DFT results

With r²SCAN, we obtain for monoclinic Sn2Au2PdSb2 [C2/m, #12] a N_4d(EF) of Pd in states/(eV·Pd atom) of 0.24, a N_5d(EF) of Au in states/(eV·Au atom) of 0.10, a N_5s(EF) of Sn in states/(eV·Sn atom) of 0.086, a N_5p(EF) of Sn in states/(eV·Sn atom) of 0.48, a N_5s(EF) of Sb in states/(eV·Sb atom) of 0.068 and a N_5p(EF) of Sb in states/(eV·Sb atom) of 0.51. Calculations on monoclinic VCsOCl4 [C2, #5] with r2SCAN+rVV10 yield a calculated smallest direct gap of 1.45 eV. Calculations on monoclinic Os2Ca2Ge2C [C2/m, #12] (+3.6% shear, axes [010] and [001]) with GGA-PBEsol yield a calculated energy band gap of 0.00 eV. Calculations on a dilute Cu solute in TaW [Fd-3m] with r²SCAN (remark: it replaces Ta; with a chemical potential of -0.03 eV for the replaced atom) yield a solution energy relative to the elemental solute of 1.24 eV. Calculations on Mg2AgSn2 [Cmmm] with r²SCAN yield a CIELAB lightness L* of 94, an a* of 1, a b* coordinate in CIELAB colour space of 4 and a C* of 4. With r²SCAN, we obtain for tetragonal WNb2Zr [P4/mmm, #123] a principal EFG component Vzz at the Zr site of -2.48 ×10²¹ V/m², a η of the EFG at Zr of 0.00, an abs(CQ) for Zr of 10.6 MHz, a highest nuclear quadrupole resonance frequency of zirconium of 3.17 MHz, a principal EFG component Vzz at the Nb site of 2.39 ×10²¹ V/m² and a η of the EFG at Nb of 0.00. With r2SCAN+rVV10 with HSE06 band edges, we obtain for cubic ErNiSb(110) on rhombohedral BiAlO3(11-20) (remark: 4f levels left out) a hole barrier from ErNiSb into BiAlO3 of 2.77 eV. Calculations on rhombohedral GaAg [R-3m, #166] with r²SCAN yield a N_4d(EF) of Ag in states/(eV·Ag atom) of 0.040, a N_4s(EF) of Ga in states/(eV·Ga atom) of 0.079 and a N_4p(EF) of Ga in states/(eV·Ga atom) of 0.28.